Simulation summary

| formula | symmetry | case | theory | remark | result |
|---|---|---|---|---|---|
| Sc4SnC2Se | P-6m2 | - | DFT-PBEsol | - | mean density of states in a window of roughly ±0.2 eV centred on EF 0.257 states/eV per atom; modulus of rigidity (Hill average) 74.28 GPa; Hill Young's modulus EH 181.2 GPa; elastic constant C11 212.3 GPa; elastic constant C12 64.04 GPa; elastic constant C13 51.58 GPa |
| AgAu2F8 | P2_1/c | - | DFT-r2SCAN | - | net spin moment 0.1 μB/atom |
| ordered Hf0.75Zr0.25O2 | I-42m | v_Hf, Wyckoff 4d, x = 0, y = 0.5, z = 0.25 | r2SCAN with HSE06 band edges | From another starting structure this defect rearranged the whole cell, so a lower form exists, its energies are upper limits, and its levels may be wrong | number of unpaired spins in charge state +2 0.00; number of unpaired spins in charge state +1 1; number of unpaired spins in charge state -4 0.00 |
| amorphous gallium-oxygen (40 at.% Ga and 60 at.% O) | - | Ta_Ga, mean value for the sites sampled | DFT-r2SCAN | the same calculation in HSE06 failed its lab check; a learned potential made the glass; only 3 of 6 sites gave a value | (+/2+) thermodynamic transition level above the valence band edge 2.93 eV |
| Ag2Al2TeS3 | C2 | conduction electrons | HSE06 + spin-orbit coupling | - | thermopower S with 1e+18 carriers/cm³ at 600 K -395 μV/K; thermopower S with 1e+19 carriers/cm³ at 600 K -206 μV/K; thermopower S with 1e+20 carriers/cm³ at 600 K -68 μV/K |
| Rb2KRuOF5 | I4mm | - | r2SCAN shifted to the HSE06 gap | - | real part of the refractive index at 589 nm with the electric field perpendicular to c 1.53; refractive index nc at 589 nm 1.69 |
| AgFe2GaTe4 | I-42m | - | r2SCAN+rVV10 | - | minimum Fe–Te interatomic distance 2.62 Å; minimum Ga–Te interatomic distance 2.63 Å; minimum Ag–Te interatomic distance 2.75 Å |
| Nb3V5Ir4B8 | Pm | - | DFT-r2SCAN | - | N(EF) 0.51 per eV per atom |